DFT results

At the HSE06 level, Rb2PrHoO4 (space group P2/m) (remark: 4f levels left out) shows a theoretical smallest direct gap of 4.70 eV. At the r²SCAN+rVV10 level, MgHgSe<sub>2</sub> (space group I-42d, No. 122) shows a theoretical smallest direct gap of 1.21 eV. At the HSE06 level, SiTe2 (space group I-42d) shows a theoretical smallest direct gap of 2.24 eV, a theoretical band gap with SOC of 1.61 eV, a density ρ of 4.53 g cm⁻³ and an energy relative to competing phases of 15 meV/atom. In experiments on SiTe2 (CdI2 type, P-3m1), the density is 4.39 g/cm³ (pycnometry). According to B3LYP, Pb2V2O5(SeO3)2 (space group P-1) has a theoretical smallest direct gap of 4.22 eV. At the HSE06 level, Mg<sub>2</sub>CdWN<sub>4</sub> (space group Pmn2<sub>1</sub>, No. 31) shows a theoretical smallest direct gap of 3.93 eV, a theoretical band gap with SOC of 3.56 eV and a theoretical lowest direct energy gap with spin–orbit effects of 3.93 eV. At the HSE06 level, Cs<sub>2</sub>CaRuH<sub>6</sub> (space group P-3m1, No. 164) shows a theoretical smallest direct gap of 2.54 eV and a theoretical band gap with SOC of 2.38 eV. According to HSE06, CaLa<sub>2</sub>O<sub>4</sub> (space group Pnma, No. 62) has a theoretical smallest direct gap of 4.74 eV and a theoretical band gap with SOC of 4.50 eV. At the HSE06 level, ZnGaAlO<sub>4</sub> (space group Imma, No. 74) shows a theoretical smallest direct gap of 5.18 eV.